Calculated properties

Sr₂B₂S₅ [P1, no. 1], substitutional K on the Sr site (8-fold site), 1 in 8 / MACE-MPA-0 (machine-learned potential) / substitution energy E_sub 2.15 eV
kesterite Cu₂ZnGeS₄ [I4̄, no. 82], substitutional Mn on the Cu site (site 1 of 2), 1 in 8 / r²SCAN / substitution energy E_sub 0.03 eV
Sr₂MgIr₄Sb₃ [C222, no. 21], substitutional Pt on the Ir site (site 1 of 3), 1 in 12 / PBEsol / substitution energy E_sub -0.39 eV
NiAs-type SnCu [P6₃/mmc, no. 194], substitutional Fe on the Cu site, 1 in 16 / MACE-MPA-0 (machine-learned potential) / substitution energy E_sub 0.44 eV
Sc2InAlN4 [Cmmm], Hf substituting for Sc, 1 in 8 / revTPSS (remark: doubtful: it includes the strain energy of another functional's geometry) / substitution energy E_sub 0.32 eV
Ca₃AuAl₃Ge₂ [P31m, no. 157], substitutional Zn on the Al site, 1 in 9 / r²SCAN / substitution energy E_sub 0.07 eV
spinel Mg₂GeO₄, substitutional Sn on the Ge site, 1 in 8 / HSE06 (remark: doubtful: it includes the strain energy of another functional's geometry) / substitution energy E_sub 0.89 eV
Cs₃MgH₅ [I4/mcm, no. 140], substitutional Ag on the Mg site, 1 in 4 / PBEsol / substitution energy E_sub 2.19 eV
Sc₈C₃Se₃O [R3̄m, no. 166], substitutional N on the C site, 1 in 6 / HSE06 / substitution energy E_sub -1.78 eV
MgAg2AsS4 [I-4], Cd substituting for Ag (site 2 of 2), 1 in 8 / r²SCAN / substitution energy E_sub -1.22 eV
MoRh₃Al₂ [P4/mmm, no. 123], substitutional Ni on the Rh site (13-fold site), 1 in 12 / r²SCAN+rVV10 / substitution energy E_sub 0.86 eV
B2 RhIn, substitutional Cd on the Rh site, 1 in 16 / r²SCAN+rVV10 / substitution energy E_sub 2.12 eV
Sr₅Al₅Sn [P6̄m2, no. 187], substitutional Pb on the Al site (3-fold site), 1 in 20 / r²SCAN+SOC / substitution energy E_sub -0.58 eV
infinite-layer SrCuO₂, substitutional Cr on the Cu site, 1 in 8 / r²SCAN (remark: doubtful: the cells may be in different spin or electronic states, so their differences needn't come from the stated change) / substitution energy E_sub -2.38 eV
ordered LaRuGe₀.₅Si₀.₅ [P4mm, no. 99], substitutional Pb on the Si site, 1 in 4 / vdW-DF2 (remark: doubtful: it includes the strain energy of another functional's geometry) / substitution energy E_sub 1.41 eV
ZrSn₃S₆Te₂ [Cm, no. 8], substitutional Br on the S site (site 2 of 4), 1 in 12 / PBEsol / substitution energy E_sub -0.52 eV
ordered Si₀.₅Ge₀.₁₈₇₅Sn₀.₃₁₂₅ [P1, no. 1], substitutional As on the Sn site (next to 1 Ge and 3 Si), 1 in 10 / HSE06 (remark: doubtful) / substitution energy E_sub 0.65 eV
hexagonal Mn3Ge [P63/mmc], Be substituting for Ge, 1 in 6 / r²SCAN / substitution energy E_sub 0.74 eV
CdSnO₃ [Pnma, no. 62], substitutional Bi on the Cd site, 1 in 8 / r²SCAN+rVV10 (remark: doubtful: it includes the strain energy of another functional's geometry) / substitution energy E_sub 1.46 eV
TlGaF6 [R-3], Ge substituting for Tl, 1 in 4 / PBEsol / substitution energy E_sub -1.88 eV
MgNi2Si2 [I4/mmm], Zn substituting for Si, 1 in 10 / LDA (remark: doubtful: it includes the strain energy of another functional's geometry) / substitution energy E_sub 0.87 eV
La2CoPdC [P4/mmm], Zn substituting for Pd, 1 in 6 / r²SCAN+rVV10 / substitution energy E_sub 0.86 eV
Sc₄As₃Te [P6₃/mmc, no. 194], substitutional Pb on the As site (site 1 of 2), 1 in 18 / MACE-MPA-0 (machine-learned potential) / substitution energy E_sub 2.77 eV
Mg3Ni5O8 [R-3m], Pd substituting for Ni (site 1 of 3), 1 in 10 / r²SCAN+rVV10 (remark: not the ground state; doubtful: the cells may be in different spin or electronic states, so their differences needn't come from the stated change) / substitution energy E_sub 1.95 eV
K₂H₆CoP₂O₈ [C2/m, no. 12], substitutional S on the O site (2-fold site), 1 in 16 / GAM (remark: doubtful: it includes the strain energy of another functional's geometry) / substitution energy E_sub 2.76 eV
BiSbAs2 [R3m], Sn substituting for Sb, 1 in 7 / PET-OMAD-S (machine-learned potential) (remark: doubtful: it includes the strain energy of another functional's geometry) / substitution energy E_sub -0.25 eV
purple plague (AuAl₂) [Fm3̄m, no. 225], substitutional Cd on the Al site, 1 in 16 / PET-OMat-S (machine-learned potential) / substitution energy E_sub 0.75 eV
PdNi₄Cu₃ [P2/c, no. 13], substitutional Zn on the Cu site (site 1 of 2), 1 in 12 / r²SCAN+rVV10 (remark: doubtful: it includes the strain energy of another functional's geometry) / substitution energy E_sub -0.61 eV
SrSc₂O₄ [Fd3̄m, no. 227], substitutional Sn on the Sc site, 1 in 8 / HSE06 / substitution energy E_sub 7.06 eV
Mg₆ZnIn₂ [P6̄2m, no. 189], substitutional Al on the Mg site (12-fold site), 1 in 18 / r²SCAN / substitution energy E_sub 0.25 eV
NbSn₄S₈Se₂ [P3̄m1, no. 164], substitutional Sb on the Sn site (next to 3 S and 3 Se), 1 in 16 / HSE06+D3(BJ) (remark: doubtful: it includes the strain energy of another functional's geometry) / substitution energy E_sub 1.23 eV
Sc₆P₃As₂Sb [P1̄, no. 2], substitutional Hf on the Sc site (next to 2 As, 3 P and 1 Sb), 1 in 18 / PET-OMat-S (machine-learned potential) / substitution energy E_sub 0.35 eV